Computed values

[HSE06] ZrGe₂ (Cmcm): cell volume (Z = 4) = 216.6 Å³, volume per atom = 18.05 Å³
[PET-OMat-S+D3(BJ) (machine-learned potential)] Zn2As2O7 (C2/m): cell volume = 268.1 Å³, number of formula units Z = 2
[r2SCAN+U] NiPd₂O₃ (C2/c): cell volume (24 atoms) = 287.0 Å³
[GFN1-xTB (tight binding)] SiSn (Imm2): cell volume = 229.2 Å³, number of atoms in the cell = 8